DFT results

[r2SCAN+rVV10] Li2Sr4Mg6N7 (space group P3m1): crystallographic density Dx = 3.51 g cm⁻³, atomisation energy per atom = 3.73 eV/atom, N(EF) = 0.095 per eV per atom
[r2SCAN meta-GGA] K3AgSnS4 (space group P2/c): crystallographic density Dx = 2.84 g cm⁻³, formation energy ΔEcp relative to the most competing phases = 97 meV/atom, atomisation energy per atom = 3.20 eV/atom
[DFT (PBE)] VMoC2 (space group P63/mmc): crystallographic density Dx = 7.35 g cm⁻³, formation energy ΔEcp relative to the most competing phases = 106 meV/atom, atomisation energy per atom = 7.07 eV/atom, N(EF) = 0.53 per eV per atom
[r2SCAN+rVV10] Tl2ZnBr4 (space group P42/nnm): crystallographic density Dx = 6.15 g cm⁻³, formation energy ΔEcp relative to the most competing phases = 33 meV/atom, atomisation energy per atom = 2.72 eV/atom
[r2SCAN meta-GGA] NaBaBO3 (space group C2/m): crystallographic density Dx = 4.50 g cm⁻³, formation energy ΔEcp relative to the most competing phases = -36 meV/atom, atomisation energy per atom = 5.71 eV/atom
[DFT (PBE)] Hf3Ta2V2O13 (space group C2/m): crystallographic density Dx = 7.68 g cm⁻³, formation energy ΔEcp relative to the most competing phases = 107 meV/atom, atomisation energy per atom = 7.19 eV/atom, N(EF) = 0.16 per eV per atom
[rev-vdW-DF2] Ti2NCl2 MXene: crystallographic density Dx = 3.96 g cm⁻³, formation energy ΔEcp relative to the most competing phases = -46 meV/atom, N(EF) = 0.30 per eV per atom
[DFT (PBE)] BeAsH (space group R3m): crystallographic density Dx = 2.60 g cm⁻³, formation energy ΔEcp relative to the most competing phases = 222 meV/atom, atomisation energy per atom = 2.88 eV/atom
[r2SCAN meta-GGA] Fe2CoNi (space group P4/mmm): crystallographic density Dx = 8.33 g cm⁻³, formation energy ΔEcp relative to the most competing phases = 71 meV/atom, atomisation energy per atom = 4.77 eV/atom, N(EF) = 0.85 per eV per atom
[r2SCAN+rVV10] Ti2O3 (space group P-4m2): crystallographic density Dx = 5.24 g cm⁻³, formation energy ΔEcp relative to the most competing phases = 35 meV/atom, atomisation energy per atom = 6.88 eV/atom, N(EF) = 0.14 per eV per atom; vs measured: Ti2O3 (R-3c): cohesive energy 6.666 eV per atom; Ti2O3 (trigonal, R-3c): density 4.6 g/cm³
[r2SCAN meta-GGA] Y4Pt3 (space group I-43d): crystallographic density Dx = 9.44 g cm⁻³, atomisation energy per atom = 5.95 eV/atom, N(EF) = 0.407 per eV per atom
[optB88-vdW] α-Bi2Te3: crystallographic density Dx = 7.39 g cm⁻³; vs measured: density 7.74 g/cm³ (hexagonal, 298 K)
[r2SCAN meta-GGA] CsRbNb2O6 (space group P-1): crystallographic density Dx = 4.70 g cm⁻³, atomisation energy per atom = 5.85 eV/atom
[r2SCAN meta-GGA] Ni3CoO4 (space group R-3m): crystallographic density Dx = 6.80 g cm⁻³, formation energy ΔEcp relative to the most competing phases = 32 meV/atom, atomisation energy per atom = 4.90 eV/atom
[r2SCAN meta-GGA] ordered Na0.8Li0.2F (space group C2/m): crystallographic density Dx = 2.84 g cm⁻³, formation energy ΔEcp relative to the most competing phases = 29 meV/atom, atomisation energy per atom = 3.99 eV/atom
[r2SCAN meta-GGA] Fe2P-type Mn2P (space group P-62m): crystallographic density Dx = 6.37 g cm⁻³, atomisation energy per atom = 3.82 eV/atom; vs measured: density 6.32 g/cm³ (Fe2P type)
[DFT (PBE)] PbCuF6 (space group P-1): crystallographic density Dx = 5.09 g cm⁻³, formation energy ΔEcp relative to the most competing phases = -12 meV/atom, atomisation energy per atom = 3.42 eV/atom, N(EF) = 0.11 per eV per atom
[r2SCAN meta-GGA] CsVO2F2 (space group Amm2): crystallographic density Dx = 4.39 g cm⁻³, formation energy ΔEcp relative to the most competing phases = 14 meV/atom, atomisation energy per atom = 4.98 eV/atom
[r2SCAN+rVV10] LiMgAs (space group R-3m): crystallographic density Dx = 3.00 g cm⁻³, formation energy ΔEcp relative to the most competing phases = 11 meV/atom, atomisation energy per atom = 3.04 eV/atom
[r2SCAN meta-GGA] LiNi2AlO6 (space group C2/m): crystallographic density Dx = 4.16 g cm⁻³, formation energy ΔEcp relative to the most competing phases = 38 meV/atom, atomisation energy per atom = 4.88 eV/atom
[r2SCAN meta-GGA] Ce2NiGe6 (space group C2/m): crystallographic density Dx = 7.12 g cm⁻³, formation energy ΔEcp relative to the most competing phases = 6 meV/atom, atomisation energy per atom = 4.56 eV/atom, N(EF) = 0.37 per eV per atom
[optB86b-vdW] NbMoN (space group P4/nmm): crystallographic density Dx = 9.08 g cm⁻³, formation energy ΔEcp relative to the most competing phases = -11 meV/atom, N(EF) = 0.28 per eV per atom
[DFT (PBE)] FeTiTaO6 (space group P42nm): crystallographic density Dx = 6.30 g cm⁻³, formation energy ΔEcp relative to the most competing phases = 53 meV/atom, atomisation energy per atom = 6.54 eV/atom
[r2SCAN meta-GGA] Ba3Mn4Ni2P6 (space group I4/mmm): crystallographic density Dx = 5.10 g cm⁻³, formation energy ΔEcp relative to the most competing phases = 6 meV/atom, atomisation energy per atom = 4.23 eV/atom, N(EF) = 0.25 per eV per atom